Simulation summary

Mn₄GaSiC₂ (P6̄m2) by DFT (r2SCAN) -> absorption cross section per particle volume (C_abs/V) for a small sphere immersed in water, 400 to 700 nm 12 μm²/μm³, absorption cross section per particle volume (C_abs/V) for a small sphere immersed in water, 700 to 1350 nm 3.7 μm²/μm³
Ni₅Cu₄ intermetallic (I4/mmm) by DFT (r2SCAN) -> formation energy per atom 0.06 eV atom⁻¹
interface between α-FeSi₂ and SiGe (001) by DFT (r2SCAN) -> specific interfacial energy 1.49 J m-2
LaSeCl (Pnma) by r2SCAN+rVV10 -> energy above the convex hull 0.0 meV/atom, cohesive energy per atom 5.36 eV atom⁻¹, density 5.59 g/cm3